HSE06 predicts that TiIrCoCu (space group #216) (remark: doubtful) has a spin polarisation near the Fermi level of -72.28 %.